Computed values

r2SCAN meta-GGA predicts that the (01-1) surface of Ni3Pt2 [P-1] has a surface energy γ of 1.76 J/m².

r2SCAN meta-GGA gives the (1 3 1) orthorhombic YCoGe<sub>2</sub> surface [Cmcm, orthorhombic] (Co termination above Ge) a surface energy γ of 1.22 J/m².

r2SCAN meta-GGA gives the (1 1 0) monoclinic Pt<sub>5</sub>Ge surface [C2/m, monoclinic] a surface energy γ of 1.52 J/m².

GGA-PBEsol predicts that the (1 1 0) tetragonal Mg<sub>3</sub>PtAu<sub>2</sub> surface [P4/mmm, tetragonal] (slab thickness = 9.0 Å) has a surface energy γ of 1.10 J/m².

r2SCAN meta-GGA predicts that the (103) surface of La3Al2O7 [I4/mmm] has a surface energy γ of 1.30 J/m².

r²SCAN+rVV10 predicts that the (1 0 1) tetragonal Zr<sub>2</sub>N surface [P4<sub>2</sub>/mnm, tetragonal] has a surface energy γ of 2.55 J/m².

GGA-PBEsol predicts that the (0001) rhombohedral Co<sub>4</sub>Cu surface [R-3m, rhombohedral] (slab thickness = 10.1 Å) has a surface energy γ of 2.36 J/m².

r2SCAN meta-GGA predicts that the (11-21) surface of Ca3Ga3Ge2SbO14 [P321] has a surface energy γ of 1.15 J/m².

r2SCAN meta-GGA predicts that the (1 3 1) orthorhombic MnCoB<sub>3</sub> surface [Cmcm, orthorhombic] (CoB<sub>3</sub> termination above Mn) has a surface energy γ of 1.91 J/m².

r²SCAN+rVV10 predicts that the (1 1 0) monoclinic Ba<sub>2</sub>Sr<sub>2</sub>AsPH<sub>2</sub> surface [P2<sub>1</sub>, monoclinic] has a surface energy γ of 0.66 J/m².

r²SCAN+rVV10 gives the (11-21) surface of LiZn2ScS4 [P3m1] a surface energy γ of 0.88 J/m².

r2SCAN meta-GGA predicts that the (201) surface of MgP2 [Pna21] has a surface energy γ of 0.72 J/m².